Crystal	Symmetry	Case	Functional	Remark	Result
Co₂RhSe₄	P1̄, no. 2	-	DFT-r2SCAN	-	modulus of rigidity (G) 50.5 GPa; modulus of elasticity in tension 127 GPa; Poisson's ratio ν 0.26; density ρ 7.25 g/cm^3; B 86.4 GPa; Ranganathan–Ostoja-Starzewski anisotropy index 0.73
Ni₁₆O₄₈Si₁₅Ti	P1, no. 1	-	r2SCAN+U	-	bulk modulus K 124 GPa
TaNi12Ge3	P4/mmm	-	DFT-r2SCAN	-	CIELAB lightness 82; CIELAB a* (+ red, − green) 4; CIE b* 6; C*ab 7
CaCl₆Hf	P3̄1c, no. 163	-	r2SCAN+rVV10	-	electron mass m* in the basal (ab) plane 4.6 m_e; conduction-band effective mass along c 33 m_e
BiLa₂Sb₂	Immm, no. 71	-	DFT-HSE06	-	calculated Eg 0.00 eV
Zr3Pt3Zn2Al	Amm2	-	DFT-r2SCAN	-	4d orbital population per Zr atom (occupied states) 3.1; DOS-weighted average of E − EF over occupied Zr 4d states -2.60 eV; 5d orbital population per Pt atom (occupied states) 9.0; DOS-weighted average of E − EF over occupied Pt 5d states -4.08 eV; 3d orbital population per Zn atom (occupied states) 9.9; DOS-weighted average of E − EF over occupied Zn 3d states -7.29 eV
Bi₂BrEuO₄	P4/mmm, no. 123	300 K	DFT-r2SCAN	-	phonon thermal conductivity (κph) 7.5 W/m·K; monoisotopic lattice thermal conductivity 7.6 W/m·K; lattice thermal conductivity at a grain size of 100 nm 5.3 W/m·K; phonon thermal diffusivity Dph 3.7 mm²/s; constant-volume heat capacity 2.02 MJ/(m³ K); Cv-weighted anharmonic phonon linewidth as % of frequency 2.4
FER-type zeolite O₂Si	Immm, no. 71	-	DFT-r2SCAN	-	VB1–VB2 splitting 0.00 eV
C₁₄H₂₀Br₂O₂	P2₁/c, no. 14	-	r2SCAN+rVV10	-	mean Bader charge on carbon atoms 0.15 e; mean Bader charge on hydrogen atoms 0.02 e; mean Bader charge on oxygen atoms -1.16 e; mean Bader charge on bromine atoms -0.05 e
monolayer WSSe (Se side down) on Fe(110)	-	-	r2SCAN+rVV10 with HSE06 band edges	this method failed a lab check: a barrier's change between two contacts, against spectra	n-SBH 0.936 eV; p-SBH 0.994 eV
TiRhPdIn	I-4m2	-	DFT-r2SCAN	-	bulk modulus K 177 GPa
MgO₆Ru₂	P4₂/mnm, no. 136	-	DFT-r2SCAN	-	elastic constant C11 243 GPa; elastic constant C12 195 GPa; elastic constant C13 138 GPa; elastic constant C33 423 GPa; elastic constant C44 95.6 GPa; elastic constant C66 195 GPa
BBa₂ClN₂	R3̄m, no. 166	-	r2SCAN shifted to the HSE06 gap	-	photon energy at which the direct absorption coefficient reaches 1 μm⁻¹ 4.54 eV; calculated excess of the optical onset over the energy gap 1.21 eV; photon energy at which the direct absorption coefficient reaches 10 μm⁻¹ 4.68 eV; α_dir(589 nm) 0.00 per μm; ideal solar conversion efficiency of a 0.5 micron thick PV cell without phonon-assisted absorption 0.0 %
Na₃PaS₆Sn₂	C2/m, no. 12	-	DFT-r2SCAN	-	hole effective mass along [100] 0.53 m_e; hole effective mass along the b axis 0.58 m_e; hole effective mass perpendicular to the ab plane 16 m_e
Sc₃Zn₃Zr₂	Immm, no. 71	-	DFT-r2SCAN	-	intraband plasma frequency 3.11 eV; r.m.s. Fermi speed 3.39 ×10⁵ m/s; ρ·λ 18.2 ×10⁻¹⁶ Ω m²; ħω_p,min 2.53 eV; ħω_p (max) 3.90 eV; figure of merit ρλ along the optimal transport axis 12.1 ×10⁻¹⁶ Ω m²
C₂₂H₁₇N	C2, no. 5	-	r2SCAN+rVV10	-	modulus of rigidity (G) 3.4 GPa; modulus of elasticity in tension 9.2 GPa; Poisson's ratio ν 0.37; density ρ 1.32 g/cm^3; B 12.1 GPa; Ranganathan–Ostoja-Starzewski anisotropy index 2.8
Mo₂V	C2/m, no. 12	-	DFT-r2SCAN	-	electronic density of states at the Fermi level N(EF) 0.54 per eV per atom
AlNaO₈Se₂	C2/m, no. 12	(001) slab	DFT-r2SCAN	-	surface IP 6.89 eV
monoclinic HfO2	P21/c	N on O's site next to Ti on Hf's site	DFT-r2SCAN	-	pairing energy for (N_{O}-Ti_{Hf})²⁺ formed from N_{O}²⁺ + Ti_{Hf}⁰ (isolated defects minus complex) 0.72 eV; pairing energy for (N_{O}-Ti_{Hf})¹⁻ formed from N_{O}¹⁻ + Ti_{Hf}⁰ (isolated defects minus complex) 0.18 eV; pairing energy for (N_{O}-Ti_{Hf})²⁻ formed from N_{O}¹⁻ + Ti_{Hf}¹⁻ (isolated defects minus complex) -0.31 eV; pairing energy for (N_{O}-Ti_{Hf})³⁻ formed from N_{O}¹⁻ + Ti_{Hf}²⁻ (isolated defects minus complex) -0.58 eV
La6Bi2Sb3Se	C2/m	-	r2SCAN+rVV10	-	shortest La–Se distance 3.19 Å; shortest La–Sb distance 3.22 Å; shortest La–Bi distance 3.25 Å
MgS₄Yb₂	Fd3̄m, no. 227	(100) slab, terminated by a half layer of Mg over Yb₂S₄, from the bulk band edges	DFT-r2SCAN	-	surface electron affinity 5.66 eV
LaPt₂Y	Amm2, no. 38	-	DFT-PBEsol	-	average DOS within approximately ±0.2 eV of the Fermi level 0.655 states/eV per atom; mean Fermi speed 4.856 10⁵ m/s; isotropic shear modulus μ (Hill approximation) 31.16 GPa; isotropic Young's modulus in the Voigt–Reuss–Hill (VRH) scheme 84.91 GPa; Poisson's ratio (Hill) 0.362; longitudinal sound velocity vl (polycrystalline) 3.590 km/s
Zn4MnTe4Se	I-4	-	r2SCAN+rVV10	-	mean Bader charge on zinc atoms 0.66 e; mean Bader charge on manganese atoms 0.96 e; mean Bader charge on tellurium atoms -0.69 e; mean Bader charge on selenium atoms -0.82 e
Sc₃SeTe₂	C2/m, no. 12	-	DFT-r2SCAN	-	absorption cross section per unit volume of a small sphere in water from 400 to 700 nm 19 μm²/μm³; absorption cross section per unit volume of a small sphere in water from 700 to 1350 nm 12 μm²/μm³